Simulation summary

Q: What does DFT-HSE06 give for cubic Mn$_2$FeSn [F$\bar{4}$3m, #216]?
A: The volume of the unit cell is 272.9 Å³, the number of formula units Z is 4 and the volume per atom is 17.06 Å³.

Q: What does DFT-r2SCAN give for cubic Laves phase ThIr$_2$?
A: The volume of the unit cell is 452.2 Å³, the number of formula units Z is 8 and the volume per atom is 18.84 Å³.